Q: What does PBEsol give for monoclinic Cs4Cr2S5 (Cm) (remark: another spin order may be lower)?
A: The total magnetic moment is 6.00 μB/formula unit.

Task: estimate the r²SCAN+rVV10 result for orthorhombic Ti4SiC2 (Cmcm).
Answer: magnetic moment 0.00 μB per formula unit

Task: estimate the r²SCAN+rVV10 result for rhombohedral Sn6As2Te3 (R-3m).
Answer: magnetic moment 0.00 μB per formula unit

Task: estimate the r2SCAN result for BaLa2Si28N40 (P1).
Answer: magnetic moment 0.00 μB/formula unit

Q: What does LDA give for tetragonal CrS2 (chromium disulfide) (I-42d)?
A: The net moment is 1.95 μB/formula unit.

Q: What does r²SCAN+SOC give for orthorhombic FeNbO4 (iron(III) niobate) (Cmmm) (remark: not the ground state)?
A: The total magnetic moment is 5.00 μB per formula unit.

Q: What does r²SCAN+rVV10 give for Cs5C16 (R-3m)?
A: The magnetic moment per formula unit is 0.00 μB.

Q: What does r2SCAN give for trigonal V2Ru3In (P-3m1)?
A: The net moment per formula unit is 0.99 μB.

Task: estimate the r²SCAN+rVV10 result for tetragonal MoPt2Ni (P4/mmm) (remark: another spin order may be lower).
Answer: total moment μ_tot 2.00 μB per formula unit

Q: What does r²SCAN+U give for K2CrCl6 (I4/mmm) (remark: the magnetic order is undecided)?
A: The magnetic moment per formula unit is 0.00 μB.

Task: estimate the PBE result for monoclinic ZnIn2S4 (zinc indium sulfide) (C2/m).
Answer: total magnetic moment per formula unit 0.00 μB

Q: What does r2SCAN give for orthorhombic Ti2TaMoCo12 (Fmm2) (remark: doubtful; another spin order may be lower)?
A: The magnetic moment is 13.91 μB per formula unit.

Task: estimate the r2SCAN result for cubic ReC (rhenium monocarbide) (Pm-3m).
Answer: total moment μ_tot 0.00 μB per formula unit

Task: estimate the r²SCANh result for KCu3S2 (C2/m).
Answer: net magnetic moment 0.00 μB/formula unit

Task: estimate the LDA result for Rh2CoSb (I4/mmm).
Answer: total moment μ_tot 2.02 μB per formula unit

Q: What does r2SCAN give for β-mercury sulfide (F-43m)?
A: The magnetic moment is 0.00 μB per formula unit.